{"compound": "Cu2In2SeS3", "space_group": "C2", "method": "r²SCAN", "average Bader volume per Cu atom [Å³]": 14.5, "average Bader volume per In atom [Å³]": 19.4, "average Bader volume per Se atom [Å³]": 29.9, "average Bader volume per S atom [Å³]": 26.1}
{"compound": "NaLiAg2I4", "space_group": "I-4", "method": "r2SCAN+rVV10", "average Bader volume per Na atom [Å³]": 11.0, "average Bader volume per Li atom [Å³]": 4.1, "average Bader volume per Ag atom [Å³]": 25.8, "average Bader volume per I atom [Å³]": 53.9}
{"compound": "C11H13BrN2O", "space_group": "P2_1", "method": "r2SCAN+rVV10", "average Bader volume per C atom [Å³]": 9.6, "average Bader volume per H atom [Å³]": 6.1, "average Bader volume per O atom [Å³]": 18.0, "average Bader volume per N atom [Å³]": 13.8, "average Bader volume per Br atom [Å³]": 35.5}
{"compound": "ferric arsenate", "space_group": "P3_121", "method": "r2SCAN+U", "average Bader volume per Fe atom [Å³]": 9.8, "average Bader volume per As atom [Å³]": 7.7, "average Bader volume per O atom [Å³]": 17.7}
{"compound": "TaPd4Zn5", "space_group": "P4/mmm", "method": "r²SCAN", "average Bader volume per Ta atom [Å³]": 17.0, "average Bader volume per Pd atom [Å³]": 16.6, "average Bader volume per Zn atom [Å³]": 11.9}
{"compound": "SrPd2As2", "space_group": "P4/nmm", "method": "r²SCAN", "average Bader volume per Sr atom [Å³]": 18.2, "average Bader volume per Pd atom [Å³]": 19.9, "average Bader volume per As atom [Å³]": 20.9}
{"compound": "Sr2Pt4BiSb3", "space_group": "P-4m2", "method": "r²SCAN", "average Bader volume per Sr atom [Å³]": 19.4, "average Bader volume per Pt atom [Å³]": 26.2, "average Bader volume per Bi atom [Å³]": 24.7, "average Bader volume per Sb atom [Å³]": 23.6}
{"compound": "Hf2VFe5B2", "space_group": "P4/mbm", "method": "r²SCAN", "average Bader volume per Hf atom [Å³]": 11.8, "average Bader volume per V atom [Å³]": 10.0, "average Bader volume per Fe atom [Å³]": 12.2, "average Bader volume per B atom [Å³]": 8.5}
{"compound": "C17H12N2O3", "space_group": "Cc", "method": "r2SCAN+rVV10", "average Bader volume per C atom [Å³]": 9.9, "average Bader volume per H atom [Å³]": 5.3, "average Bader volume per O atom [Å³]": 17.0, "average Bader volume per N atom [Å³]": 14.6}
{"compound": "Ge2P2Se6", "space_group": "Pc", "method": "r2SCAN+rVV10", "average Bader volume per Ge atom [Å³]": 21.3, "average Bader volume per P atom [Å³]": 14.7, "average Bader volume per Se atom [Å³]": 30.5}
{"compound": "SrCaAl", "space_group": "Cmcm", "method": "r²SCAN", "average Bader volume per Sr atom [Å³]": 50.1, "average Bader volume per Ca atom [Å³]": 21.7, "average Bader volume per Al atom [Å³]": 42.7}
{"compound": "K2Na3InCl6", "space_group": "C2/m", "method": "r2SCAN+rVV10", "average Bader volume per K atom [Å³]": 20.5, "average Bader volume per Na atom [Å³]": 9.4, "average Bader volume per In atom [Å³]": 29.6, "average Bader volume per Cl atom [Å³]": 35.3}
{"compound": "LaCo", "space_group": "R-3m", "method": "r2SCAN+rVV10", "average Bader volume per La atom [Å³]": 31.8, "average Bader volume per Co atom [Å³]": 18.6}
{"compound": "Ti2Rh9Cu", "space_group": "P4/mmm", "method": "r²SCAN", "average Bader volume per Ti atom [Å³]": 8.8, "average Bader volume per Rh atom [Å³]": 15.2, "average Bader volume per Cu atom [Å³]": 10.5}
{"compound": "Y2CuAu3Al4", "space_group": "P-4m2", "method": "r²SCAN", "average Bader volume per Y atom [Å³]": 16.3, "average Bader volume per Cu atom [Å³]": 19.9, "average Bader volume per Au atom [Å³]": 33.8, "average Bader volume per Al atom [Å³]": 8.8}
{"compound": "perovskite dysprosium chromite", "method": "r2SCAN+U", "average Bader volume per Dy atom [Å³]": 12.8, "average Bader volume per Cr atom [Å³]": 7.4, "average Bader volume per O atom [Å³]": 11.5}
{"compound": "B2 TiIr", "method": "r²SCAN", "average Bader volume per Ti atom [Å³]": 8.9, "average Bader volume per Ir atom [Å³]": 21.1}
{"compound": "Y4Rh7Bi6", "space_group": "Im-3m", "method": "r²SCAN", "average Bader volume per Y atom [Å³]": 15.4, "average Bader volume per Rh atom [Å³]": 20.7, "average Bader volume per Bi atom [Å³]": 24.9}
{"compound": "Cs3PbZn2F9", "space_group": "P-3m1", "method": "r²SCAN", "average Bader volume per Cs atom [Å³]": 30.3, "average Bader volume per Pb atom [Å³]": 20.0, "average Bader volume per Zn atom [Å³]": 8.9, "average Bader volume per F atom [Å³]": 14.0}
{"compound": "CaYCuSeS2", "space_group": "Cmcm", "method": "r²SCAN", "average Bader volume per Ca atom [Å³]": 14.1, "average Bader volume per Y atom [Å³]": 14.3, "average Bader volume per Cu atom [Å³]": 13.5, "average Bader volume per Se atom [Å³]": 30.6, "average Bader volume per S atom [Å³]": 29.4}
{"compound": "ZnAlF5", "space_group": "C2/c", "method": "r²SCAN", "average Bader volume per Zn atom [Å³]": 9.0, "average Bader volume per Al atom [Å³]": 3.0, "average Bader volume per F atom [Å³]": 13.6}
{"compound": "Mg2Ir5PtB2", "space_group": "P4/mbm", "method": "r²SCAN", "average Bader volume per Mg atom [Å³]": 5.3, "average Bader volume per Ir atom [Å³]": 19.0, "average Bader volume per Pt atom [Å³]": 16.1, "average Bader volume per B atom [Å³]": 6.2}
{"compound": "ordered Ta0.8Nb0.2Mo", "space_group": "P4/mmm", "method": "r²SCAN", "average Bader volume per Ta atom [Å³]": 15.5, "average Bader volume per Nb atom [Å³]": 15.0, "average Bader volume per Mo atom [Å³]": 17.9}
{"compound": "CoTaNbO6", "space_group": "P4_2nm", "method": "r2SCAN+U", "average Bader volume per Co atom [Å³]": 9.2, "average Bader volume per Ta atom [Å³]": 9.0, "average Bader volume per Nb atom [Å³]": 8.9, "average Bader volume per O atom [Å³]": 12.7}
{"compound": "La3Ni2Al7", "space_group": "R-3m", "method": "r²SCAN", "average Bader volume per La atom [Å³]": 22.8, "average Bader volume per Ni atom [Å³]": 22.9, "average Bader volume per Al atom [Å³]": 17.2}
{"compound": "Ho3GaS6", "space_group": "Cmc2_1", "method": "r²SCAN", "average Bader volume per Ho atom [Å³]": 15.4, "average Bader volume per Ga atom [Å³]": 12.8, "average Bader volume per S atom [Å³]": 27.6}
{"compound": "C13H10ClNO2", "space_group": "P1", "method": "r2SCAN+rVV10", "average Bader volume per C atom [Å³]": 9.0, "average Bader volume per H atom [Å³]": 6.1, "average Bader volume per O atom [Å³]": 18.0, "average Bader volume per N atom [Å³]": 11.4, "average Bader volume per Cl atom [Å³]": 29.8}
{"compound": "Zr5ZnAs3", "space_group": "P6_3/mcm", "method": "r²SCAN", "average Bader volume per Zr atom [Å³]": 15.4, "average Bader volume per Zn atom [Å³]": 17.6, "average Bader volume per As atom [Å³]": 23.8}
{"compound": "monoclinic Cu2SiS3", "method": "r²SCAN", "average Bader volume per Cu atom [Å³]": 13.4, "average Bader volume per Si atom [Å³]": 6.5, "average Bader volume per S atom [Å³]": 23.8}
{"compound": "Hf4NbRu5", "space_group": "P4/mmm", "method": "r²SCAN", "average Bader volume per Hf atom [Å³]": 12.7, "average Bader volume per Nb atom [Å³]": 13.7, "average Bader volume per Ru atom [Å³]": 20.3}
{"compound": "Mg16InAl12", "space_group": "I-43m", "method": "r²SCAN", "average Bader volume per Mg atom [Å³]": 8.5, "average Bader volume per In atom [Å³]": 25.1, "average Bader volume per Al atom [Å³]": 34.7}
{"compound": "LaNb3O9", "space_group": "P2_1/m", "method": "r²SCAN", "average Bader volume per La atom [Å³]": 18.0, "average Bader volume per Nb atom [Å³]": 9.1, "average Bader volume per O atom [Å³]": 13.9}